Task: estimate the DFT-r2SCAN result for the (010) Gd2InNi2 surface [Cmmm, #65].
Answer: r2SCAN E_ad(H2O) -0.74 eV, r2SCAN E_ad(NH3) -0.78 eV and r2SCAN adsorption energy difference (H2O minus NH3) 0.039 eV

Q: What does DFT-r2SCAN give for the (001) surface of Ta4Mo3Fe [Pmmm]?
A: The r2SCAN E_ad(H2O) is -0.81 eV, the r2SCAN E_ad(NH3) is -1.15 eV and the r2SCAN adsorption energy difference (H2O minus NH3) is 0.336 eV.